Calculated properties

Hg3Zn2CdS3Se3 [P31m] / MACE-MPA-0 (machine-learned potential) / unit cell volume: 316.4 Å³ / number of atoms in the cell: 12
BiCuHf2N4 (bismuth copper hafnium nitride) [Cmcm] / WC / unit cell volume: 407.9 Å³ / number of formula units Z: 4
ordered Mg0.75Hg0.25Te [P-43m] / WC / unit cell volume (8 atoms): 273.1 Å³
YBiV2O8 [I-4m2] / r²SCAN / unit cell volume: 331.5 Å³ / number of atoms in the cell: 24
Ta2SiGe [Pmmm] / r²SCAN / unit cell volume: 64.57 Å³ / number of formula units Z: 1
HfSbAs [P4/nmm] / r²SCAN / unit cell volume (Z = 2): 127.1 Å³ / volume per atom: 21.18 Å³
TiCuPt3Al [Amm2] / GGA-PBEsol / unit cell volume: 173.1 Å³ / number of atoms in the cell: 12
Zn4SnO5 (zinc tin oxide) [Pca2_1] / r2SCAN+rVV10 / unit cell volume: 532.8 Å³ / number of atoms in the cell: 40
LiCa2Mg12Ni4AlO20 [Cm] / r2SCAN+U+rVV10 / unit cell volume (80 atoms): 757.6 Å³
V2O5 (vanadium oxide) [C2/m] / HSE / unit cell volume (28 atoms): 401.5 Å³
ordered NiTe0.5S1.5 [P4_332] / r2SCAN+rVV10 / unit cell volume (48 atoms): 875.5 Å³
NiGe (nickel germanide) [P2_13] / HSE / unit cell volume (Z = 4): 101.6 Å³ / volume per atom: 12.70 Å³
Cs3La2AcSe6 (cesium lanthanum actinium selenide) [C2/m] / r2SCAN+rVV10 / unit cell volume: 877.2 Å³ / number of formula units Z: 2
NbWO5 [Amm2] / SevenNet-l3i5 (machine-learned potential) / unit cell volume (Z = 2): 201.2 Å³
Sc3Ir3Co3Al2In [Imm2] / HSE12s / unit cell volume: 348.4 Å³ / number of formula units Z: 2
intermetallic Rh2Zn [Cm] / r²SCAN / unit cell volume: 163.7 Å³ / number of atoms in the cell: 12